Simulation summary

Ce2Ti2O5Se2 (I4/mmm, no. 139); HSE06; computed least direct gap: 0.34 eV
YAgOSe (P4/nmm, no. 129); HSE06; computed least direct gap: 2.01 eV; computed band gap with spin-orbit coupling: 1.91 eV
Fr2Rb3H5 (C2/m, no. 12); HSE06; computed least direct gap: 3.43 eV; computed band gap with spin-orbit coupling: 3.39 eV; computed least direct gap with spin-orbit coupling: 3.41 eV
Li5Cr3(PO4)4 (P1, no. 1); r²SCAN+U; computed least direct gap: 2.54 eV
K2MgVBr6 (P21/c); r²SCAN+U+rVV10; computed least direct gap: 2.69 eV
Ba2Mn3Bi2O2 (I4/mmm); HSE06; computed least direct gap: 0.91 eV
Li2AgYBr6 (C2, no. 5); HSE06; computed least direct gap: 4.89 eV; computed band gap with spin-orbit coupling: 4.71 eV
C6H6Cl2CuN4 (P-1); HSE06; computed least direct gap: 3.34 eV
RbCrP2Se7 (C2, no. 5); HSE06; computed least direct gap: 2.39 eV
Cs3CaSn2Br9 (P-3m1, no. 164); HSE06; computed least direct gap: 2.63 eV; computed band gap with spin-orbit coupling: 2.48 eV; computed least direct gap with spin-orbit coupling: 2.48 eV
In2NbCl6 (P21/c, no. 14); r²SCAN+rVV10; computed least direct gap: 0.53 eV
LaTi4Se8 (R-3m, no. 166); HSE06; computed least direct gap: 0.87 eV